DFT results

compound, space group, method, minimum Ni–Pd interatomic distance [angstrom], nearest-neighbour Pd–Pd distance [angstrom], minimum Ca–Pd interatomic distance [angstrom]
Ca3NiPd8, R-3m, DFT-r2SCAN, 2.56, 2.68, 3.01